Calculated properties

We ran DFT (LDA) on HfRuTe (space group F-43m) and found that its cell volume (12 atoms) is 234.9 Å³ and its volume per atom is 19.58 Å³.
When SnZnCuNaSe₄ (space group I-4) is calculated with hybrid DFT (HSE06), the unit cell volume (Z = 2) is 416.8 Å³.
We ran AM05 on chromium arsenide (CrAs) (space group Pnma) and found that its volume of the unit cell is 109.5 Å³, its number of formula units Z is 4 and its volume per atom is 13.69 Å³.
When U₂CeO₇ (space group Imm2) is calculated with r2SCAN+U, the unit cell volume is 251.0 Å³, the number of atoms in the cell is 20 and the volume per atom is 12.55 Å³.
When ZrTi4In3 (space group P4/mmm) is calculated with DFT (r2SCAN), the cell volume is 157.1 Å³ and the number of formula units Z is 1.
When β-sodium gallate is calculated with r2SCAN+rVV10, the conventional cell volume is 206.9 Å³, the number of atoms in the cell is 16 and the volume per atom is 12.93 Å³.
When In₄Sr (space group P2₁/c) is calculated with DFT (r2SCAN), the unit-cell volume is 590.0 Å³ and the number of atoms in the cell is 20.
When VHfSe₄ (space group P2₁/m) is calculated with rVV10, the unit cell volume is 281.3 Å³, the number of formula units Z is 2 and the volume per atom is 23.44 Å³.
We ran rev-vdW-DF2 on TiBeCTe (space group R3m) and found that its volume of the conventional unit cell (hexagonal axes, Z = 3) is 186.1 Å³ and its volume per atom is 15.51 Å³.
We ran DFT (r2SCAN) on AlCuPtPd (space group Fmmm) and found that its unit-cell volume is 436.9 Å³, its number of atoms in the cell is 32 and its volume per atom is 13.65 Å³.
When Ir₅La₂Ge₄ (space group Fmmm) is calculated with DFT (r2SCAN), the unit cell volume is 830.7 Å³ and the number of atoms in the cell is 44.
We ran revPBE on SnSi (space group F-43m) and found that its unit cell volume is 226.6 Å³ and its number of formula units Z is 4.
When aluminium sulfide (Al₂S₃) (space group R-3c) is calculated with hybrid DFT (HSE06), the unit-cell volume (hexagonal axes) is 513.9 Å³ and the number of atoms in the cell is 30.
When CoTeO4 (space group P21/c) is calculated with r2SCAN+U, the unit cell volume is 134.5 Å³, the number of formula units Z is 2 and the volume per atom is 11.21 Å³.
When Au₂Zr (space group I4/mmm) is calculated with SevenNet-l3i5 (machine-learned potential), the unit cell volume is 115.8 Å³ and the number of atoms in the cell is 6.
When sodium hexafluorostannate (Na₂SnF₆) (space group I4/m) is calculated with r2SCAN+rVV10, the unit-cell volume (Z = 8) is 1251 Å³.
We ran MACE-MPA-0 (machine-learned potential) on Ba₃GeO (space group I4/mcm) and found that its unit cell volume (Z = 4) is 634.5 Å³ and its volume per atom is 31.72 Å³.
We ran DFT (PBE) on Mn₂AsPO₈ (space group Amm2) and found that its volume of the conventional unit cell (Z = 2) is 279.9 Å³.
We ran MACE-MPA-0 (machine-learned potential) on Al₄Ru₂Ni₄Co (space group P3m1) and found that its cell volume V (Z = 1) is 143.2 Å³ and its volume per atom is 13.02 Å³.
When CaY2Te3 (space group P-3m1) is calculated with hybrid DFT (HSE06), the unit cell volume (Z = 1) is 179.8 Å³.
When MoMnN₂ (space group P-6m2) is calculated with DFT (r2SCAN), the conventional cell volume (8 atoms) is 81.86 Å³.
We ran optB88-vdW on ordered Hf₀.₅Zr₀.₅Cl₄ (space group P2) and found that its volume of the conventional unit cell (10 atoms) is 269.2 Å³.
We ran r2SCAN+U on PaCr₂BeO₆ (space group P1) and found that its cell volume V (10 atoms) is 111.5 Å³.
We ran DFT (PBEsol) on SrYAu2Al2 (space group Pmn21) and found that its unit cell volume is 258.6 Å³ and its number of atoms in the cell is 12.